compound	space group	case	method	remark	result
SrCaAg2O4	C2/m, no. 12	-	PBEsol+D3(BJ)	-	electron effective mass 0.45 m0
triiron silicide	I4/mmm, no. 139	-	DFT (r2SCAN)	-	ε″ (interband, 0.5 eV) 49; ε″ (interband, 0.75 eV) 57; ε″ (interband, 1 eV) 58; ε″ (interband, 1.25 eV) 45; ε″ (interband, 1.5 eV) 33; ε″ (interband, 2 eV) 25
SrPdBi2	P4/nmm	-	r2SCAN+rVV10	-	theoretical band-gap energy 0.0 eV
SrFeCr2O8	P-3m1, no. 164	-	PBEsol+DMFT	-	largest long-lived d-shell local moment in the paramagnetic state 4.575 μB; maximum equal-time d-shell moment 4.624 μB
NbVC2	R-3m	-	DFT (r2SCAN)	-	shortest V–C bond length 2.12 Å; shortest Nb–C bond length 2.21 Å
TiCo7	Fm-3m	-	DFT (PBEsol)	-	C44 151.4 GPa; largest local spin magnetic moment μ_spin 1.387 μB; magnetocrystalline anisotropy energy (positive for an easy axis) 0.000 meV/atom; magnetocrystalline anisotropy energy density (positive for an easy axis) 0.000 MJ/m³; μ_orb of the most magnetic element 0.058 μB; ν_VRH 0.297
Hf2MoSb	P4/mmm, no. 123	-	rVV10	-	DOS within ~0.2 eV of E_F 0.733 states/eV per atom; average electron speed at the Fermi level 4.115 10⁵ m/s
Hf2CoAs	P21/m	-	DFT (r2SCAN)	-	As 4p electron count per atom (filled states) 3.8; occupied As 4p band center relative to the Fermi level -4.37 eV
Ba4Hf3TiO12	Amm2, no. 38	-	r2SCAN shifted to the HSE06 gap	-	zero-frequency electronic refractive index 2.04; high-frequency relative permittivity 4.16; refractive index n (λ = 589 nm) 2.08; Δn (long-wavelength limit) 0.021; optical birefringence at 589 nm 0.024; Abbe no. 37
CaY2Sb2	P4/mbm	-	r2SCAN+rVV10	-	unscreened free-carrier plasma energy ħω_p 1.52 eV; smallest eigenvalue of the unscreened plasma frequency tensor 1.27 eV; energy of the lowest-lying plasmon 14.24 eV; solar absorptance of an opaque sample 58 %; T_lum (film thickness 10 nm) 39 %; bandwidth of hyperbolic dispersion 0.00 eV
α-Hg2MoO4	C2/c	-	r2SCAN + SOC	-	carrier concentration n = p in the undoped material at 900 K 1.8e+15 cm^-3
AgRa2ReO6	Fm-3m, no. 225	-	revTPSS	-	volume 16 Å3/atom
Ni0.5Al3.5C3	R-3m, no. 166	randomly mixed alloy	DFT (r2SCAN)	-	mean magnitude of m_s(Ni) inside atomic spheres 0.72 μB
Zn2Te2O7	P1, no. 1	-	DFT (r2SCAN)	-	Zn 3d electron count per atom (filled states) 9.9; VBM-referenced center of mass of the occupied Zn 3d partial DOS -4.32 eV; Te 5s electron count per atom (filled states) 1.1; VBM-referenced center of mass of the occupied Te 5s partial DOS -8.84 eV; Te 5p electron count per atom (filled states) 1.6; VBM-referenced center of mass of the occupied Te 5p partial DOS -4.88 eV
tellurium	P41, no. 76	-	rVV10	-	frequency of the lowest Γ-point optical mode (negative values denote imaginary frequencies) 42.00 cm⁻¹
Mo5Cr4	I4/mmm	-	DFT (r2SCAN)	-	plasma frequency ω_p 3.86 eV; v_F,rms 5.17 ×10⁵ m/s; ρ·λ 17.9 ×10⁻¹⁶ Ω m²; minimum plasma frequency 3.57 eV; largest principal plasma frequency 4.38 eV; ρ × λ (best axis) 14.3 ×10⁻¹⁶ Ω m²
Rb3ClBr2	Immm	-	MS1	-	theoretical band-gap energy 5.1 eV
defect chalcopyrite manganese gallium sulfide	-	-	DFT (r2SCAN)	without LO-TO splitting	maximum zone-center phonon frequency (no LO-TO splitting) 356 cm⁻¹
Zr2Ru5GeB2	P4/mbm	-	DFT (r2SCAN)	-	CIELAB lightness 75; a* value 0.00; CIELAB b* -1; chroma (C*_ab) 1
Sr2Cu2HfSe5	C2/m, no. 12	-	DFT (PBEsol)	-	frequency of the lowest Γ-point optical mode (negative values denote imaginary frequencies) 44.66 cm⁻¹
CsBiSeS	R3m	-	r2SCAN+rVV10	-	shortest Bi–S bond length 2.87 Å; shortest Bi–Se bond length 2.95 Å; shortest Cs–S bond length 3.48 Å
Na2CeWN4	Pmn21, no. 31	-	DFT (r2SCAN)	-	volume 16 Å3/atom
K3LiU2Te6	C2/m	-	hybrid DFT (HSE06)	-	theoretical min. direct gap 1.93 eV
BaSrAg4	Immm, no. 71	-	DFT (r2SCAN)	-	frequency of the lowest Γ-point optical mode (negative values denote imaginary frequencies) 17.09 cm⁻¹